- GaTi$_{2}$Sn$_{8}$TaO$_{16}$ in C222: r2SCAN+U conventional cell volume (56 atoms) 874.7 Å³, volume per atom 15.62 Å³
- CoPd$_{3}$Ni$_{2}$Si$_{3}$ in I$\bar{4}$m2: r²SCAN unit-cell volume (18 atoms) 255.8 Å³, volume per atom 14.21 Å³